Simulation summary

crystal  space group  system  theory  remark  result
Ba3Ca2Si2N6  C2/c, no. 15  Ba-site vacancy, 8f position, fractional coordinates 0.06, 0.24, 0.99, synthesis conditions most favouring the defect  r2SCAN with HSE06 band edges  further charges may be stable  formation energy with Fermi level in mid gap 2.42 eV
MgRhGa  P-6m2  -  r2SCAN  -  states at the Fermi level per eV per atom of its element (Rh 4d) 0.40; states at the Fermi level per eV per atom of its element (Ga 4s) 0.078; states at the Fermi level per eV per atom of its element (Ga 4p) 0.34
LuB12  Fm-3m  -  r2SCAN  -  mean Bader basin volume (Lu) 12.0 Å³; mean Bader basin volume (B) 7.6 Å³
Zn2Fe2OTe3  P-4m2  -  r2SCAN  -  net moment 0.0 μB per atom
SrCuF4  I4/mcm, no. 140  -  r2SCAN  -  mean phonon frequency (Sr) 150 cm-1; mean phonon frequency (Cu) 216 cm-1; mean phonon frequency (F) 278 cm-1
C41H35FeNP2  P1, no. 1  -  r2SCAN+rVV10 shifted to the HSE06 gap  -  onset of direct absorption at 1 per μm 3.41 eV; calculated onset above band gap 0.03 eV; onset of direct absorption at 10 per μm 3.43 eV; direct absorption at 589 nm 0.00 per μm; efficiency of an ideal solar cell 0.5 μm thick by direct absorption 1.6 %
Sr2ThO4  Pbam, no. 55  -  r2SCAN  -  calculated least direct gap 4.03 eV
LaIrIn2  Cmcm, no. 63  -  MACE-MPA-0 (machine-learned potential)  -  volume 24 Å³ per atom
Cs6IBr5  C2/m  -  r2SCAN+rVV10  -  mean Bader charge (Cs) 0.83 e; mean Bader charge (I) -0.80 e; mean Bader charge (Br) -0.84 e
Sr2V3O8(OH)  P21/m  -  r2SCAN+U  -  mean electron mass 16.00 electron masses
YBO3  Cmcm, no. 63  -  HSE06  -  calculated band gap 6.0 eV
In2Te3  Cc  electrons  r2SCAN with spin–orbit coupling  The undoped crystal's own electrons and holes change the coefficient by 10 μV/K or more up to 10¹⁸ per cm³ at 900 K, and the second set's often at heavier doping and lower temperature too. Those values hang on the gap, and on giving electrons and holes the same relaxation time. r2SCAN usually makes a gap too narrow. HSE06 gives these bands a gap of 1.03 eV  highest power factor over relaxation time (300 K) 16 ×10¹⁰ W/(m K² s); highest power factor over relaxation time (600 K) 39 ×10¹⁰ W/(m K² s); highest power factor over relaxation time (900 K) 59 ×10¹⁰ W/(m K² s)